Computed values

According to DFT (PBE), MoWN (Imma, No. 74) has an average DOS within approximately ±0.2 eV of the Fermi level of 0.512 states/eV per atom. At the r2SCAN meta-GGA level, Ti2LuSe4 (C2/m, No. 12) shows a mass density of 6.19 g cm⁻³, a ΔE vs. competing phases of 47 meV per atom, an atomization energy per atom of 4.97 eV per atom and a DOS at E_F of 0.25 per eV per atom.